- WTiSi2 in Pm: DFT (PBEsol) unit cell volume (Z = 4) 228.0 Å³